DFT results

Calculations on C₂H₈AgAsF₆N₂ in Pnma with r2SCAN+rVV10 yield a quadrupole coupling size (As) of 6.28 MHz, a highest NQR line (As) of 3.14 MHz, a field gradient Vzz (N) of -5.99 ×10²¹ V/m², a field gradient's asymmetry (N) of 0.43, a quadrupole coupling size (N) of 2.96 MHz and a highest NQR line (N) of 2.54 MHz.
Calculations on TiRhGa in P-62m with r²SCAN yield a quadrupole coupling size (Ga) of 33.4 MHz and a highest NQR line (Ga) of 16.7 MHz.
With r²SCAN, we obtain for Ca₂Sc₂CBi₂ in I4/mmm a quadrupole coupling size (Sc) of 63.3 MHz, a highest NQR line (Sc) of 13.6 MHz, a field gradient Vzz (C) of 0.92 ×10²¹ V/m², a field gradient's asymmetry (C) of 0.00, a field gradient Vzz (Bi) of 4.26 ×10²¹ V/m² and a field gradient's asymmetry (Bi) of 0.00.
With r2SCAN+rVV10, we obtain for C4H8BF4LiO in P21/c a quadrupole coupling size (B) of 0.496 MHz, a highest NQR line (B) of 0.250 MHz, a field gradient Vzz (O) of -18.9 ×10²¹ V/m², a field gradient's asymmetry (O) of 0.89, a quadrupole coupling size (O) of 11.7 MHz and a highest NQR line (O) of 3.14 MHz.
With r2SCAN+rVV10, we obtain for BaBi₂F₁₂ in P1̄ a quadrupole coupling size (Bi) of 72.8 MHz and a highest NQR line (Bi) of 11.5 MHz.
Calculations on V4MoAl in P4/mmm with r²SCAN yield a quadrupole coupling size (Al) of 4.55 MHz and a highest NQR line (Al) of 1.37 MHz.
With r²SCAN, we obtain for ErNiGa in Pnma a quadrupole coupling size (Ga) of 24.5 MHz and a highest NQR line (Ga) of 12.2 MHz.
With r2SCAN+U, we obtain for BiMn(AsO₄)₂ in I4̄m2 a quadrupole coupling size (Mn) of 16.3 MHz and a highest NQR line (Mn) of 4.90 MHz.
Calculations on HfNiIrZn in I4̄m2 with r²SCAN yield a quadrupole coupling size (Ni) of 2.47 MHz, a highest NQR line (Ni) of 1.24 MHz, a field gradient Vzz (Zn) of -0.50 ×10²¹ V/m², a field gradient's asymmetry (Zn) of 0.00, a quadrupole coupling size (Zn) of 1.48 MHz and a highest NQR line (Zn) of 0.445 MHz.
With r2SCAN+rVV10, we obtain for C₁₃H₁₇NO in P2₁ a quadrupole coupling size (N) of 3.50 MHz and a highest NQR line (N) of 2.82 MHz.
With r²SCAN, we obtain for CsZrF5 in P4/mmm a quadrupole coupling size (Zr) of 68.5 MHz and a highest NQR line (Zr) of 20.5 MHz.
With r²SCAN, we obtain for Ag7S2ClF2 in Imm2 a quadrupole coupling size (Cl) of 1.60 MHz, a highest NQR line (Cl) of 0.804 MHz, a field gradient Vzz (F) of -1.25 ×10²¹ V/m² and a field gradient's asymmetry (F) of 0.18.